Calculated properties

Q: What does HSE06 give for ScZn2Al3 in P6/mmm, hexagonal?
A: The E_f is -0.11 eV per atom.

Task: estimate the r²SCAN+rVV10 result for Sr8Ag2N in C2/m, monoclinic.
Answer: saturation magnetisation μ_0M_s 0.023 T and Fermi-level spin polarization -2 %

Q: What does r2SCAN give for Nb5Ga4 in P63/mcm, hexagonal?
A: The L* value is 77, the a* value is 3, the yellowness (b*) is 2 and the metric chroma C*ab is 4.

Task: estimate the r²SCAN+U result for Cu3BrF4 in P-1, triclinic.
Answer: convex hull distance ΔE_hull 87 meV per atom and ρ_calc 5.00 g/cc